| formula | symmetry | functional | result |
|---|---|---|---|
| cotunnite-type SnCl2 | - | r2SCAN+rVV10 | cell volume V (12 atoms) 314.3 Å³ |
| MgFeF6 | R-3 | PBEsol | cell volume V (hexagonal axes, Z = 3) 299.4 Å³; volume per atom 12.47 Å³ |
| Li2TiCl6 | P-31m | PET-OMAD-S+D3(BJ) (machine-learned potential) | cell volume V (9 atoms) 175.5 Å³; volume per atom 19.50 Å³ |
| ZrNbN2 | P4/mmm | PBE | cell volume V 45.72 Å³; number of atoms in the cell 4 |
| Co2NiPt | P42/mmc | r²SCAN | cell volume V 96.72 Å³; number of atoms in the cell 8 |
| Ta2VRu | P4/mmm | r²SCAN | cell volume V (Z = 1) 62.20 Å³; volume per atom 15.55 Å³ |
| AgSbS2 | R-3m | PBE | cell volume V (hexagonal axes, 12 atoms) 258.3 Å³ |
| Ti4O | Pm-3m | TM | cell volume V 71.46 Å³; number of formula units Z 1 |